First-principles data

Crystal & Space group & Functional & Result \\
\hline
Mg2CdHgI8 & Pm & PBE+D3(BJ) & unit cell volume 477.5 Å³; number of formula units Z 1 \\
Gd$_3$NCl$_6$ & C2/m, #12 & r2SCAN+rVV10 & unit cell volume 1051 Å³; number of formula units Z 4 \\
Mn$_6$Zr$_2$B & Fm-3m, #225 & SevenNet-0 (machine-learned potential) & unit cell volume 471.1 Å³; number of formula units Z 4 \\
ZrSSe & P3m1, #156 & r2SCAN+rVV10 & unit cell volume (Z = 1) 72.79 Å³ \\
CdNaSb & P4/nmm, #129 & LDA & unit cell volume 152.4 Å³; number of atoms in the cell 6; volume per atom 25.40 Å³ \\
Be$_2$SeI$_2$ & I-4m2, #119 & r²SCAN & unit cell volume (Z = 2) 264.1 Å³ \\
AlCu & P6/mmm, #191 & r²SCAN & unit cell volume (Z = 3) 89.29 Å³ \\
SnZnZr & P6$_3$/mmc, #194 & r²SCAN & unit cell volume 117.8 Å³; number of formula units Z 2; volume per atom 19.63 Å³ \\
V2O5 & P42/mbc & r2SCAN+U & unit cell volume 822.6 Å³; number of formula units Z 8 \\
Te$_6$Br$_2$Cl$_2$ & P-1, #2 & r2SCAN+rVV10 & unit cell volume 316.5 Å³; number of formula units Z 1 \\
La$_2$Cu$_2$GeAl & P-6m2, #187 & SG4 & unit cell volume 131.7 Å³; number of atoms in the cell 6 \\
Sn$_2$CaPbO$_6$ & P4/mmm, #123 & GGA-PBE & unit cell volume 137.2 Å³; number of formula units Z 1 \\
simple cubic bismuth & - & GGA-PBE & unit cell volume 35.20 Å³; number of atoms in the cell 1 \\
MoVN$_2$ & P4/mmm, #123 & GGA-PBE & unit cell volume 38.34 Å³; number of atoms in the cell 4 \\
Pb$_3$SeTe$_2$ & P-6m2, #187 & PET-OMat-S (machine-learned potential) & unit cell volume (Z = 1) 203.4 Å³ \\
yttrium phosphide & Fm-3m, #225 & SCAN & unit cell volume 182.4 Å³; number of formula units Z 4 \\
lead tetraborate & Pmn2$_1$, #31 & vdW-DF-cx & unit cell volume (24 atoms) 205.9 Å³; volume per atom 8.580 Å³ \\
BaSrMnO4 & I4mm & r²SCAN & unit cell volume 192.1 Å³; number of formula units Z 2 \\
Rh$_4$CoCa$_2$B$_4$ & Fmmm, #69 & r²SCAN & unit cell volume 569.4 Å³; number of formula units Z 4; volume per atom 12.94 Å³ \\
Sb4SeTe5 & R-3m & vdW-DF3-opt1 & unit cell volume (hexagonal axes) 934.0 Å³; number of atoms in the cell 30 \\
VTaB$_3$ & Cmcm, #63 & r²SCAN & unit cell volume 184.4 Å³; number of atoms in the cell 20; volume per atom 9.220 Å³ \\
Zn$_2$Cu$_9$ & C2/m, #12 & r²SCAN & unit cell volume (22 atoms) 259.2 Å³ \\
B4CO4 & I-4 & r²SCAN & unit cell volume 119.9 Å³; number of atoms in the cell 18 \\
tungsten triselenide & Pm-3m, #221 & r²SCAN & unit cell volume 118.6 Å³; number of atoms in the cell 4; volume per atom 29.64 Å³ \\
Pt$_2$Au$_9$Mn & P4/mmm, #123 & GGA-PBEsol & unit cell volume (12 atoms) 197.0 Å³; volume per atom 16.41 Å³ \\
SnSi7 & Cm & HSE06 & unit cell volume 346.6 Å³; number of formula units Z 2 \\
CdPd$_3$ & I4/mmm, #139 & r²SCAN & unit cell volume (Z = 4) 253.8 Å³; volume per atom 15.86 Å³ \\
Ba2TaO4 & I4/mmm & MACE-MPA-0 (machine-learned potential) & unit cell volume (Z = 2) 236.5 Å³ \\
Pb$_2$TeSe & P4/mmm, #123 & GFN1-xTB (tight binding) & unit cell volume 112.9 Å³; number of formula units Z 1; volume per atom 28.23 Å³ \\
SbSeO & I4/mmm, #139 & r²SCAN & unit cell volume (Z = 4) 230.6 Å³ \\
Bi$_3$Se$_4$ & R-3m, #166 & vdW-DF-cx & unit cell volume (hexagonal axes, Z = 3) 594.9 Å³ \\
Ni$_2$BaGe$_2$ & I4/mmm, #139 & GGA-PBEsol & unit cell volume (10 atoms) 196.2 Å³ \\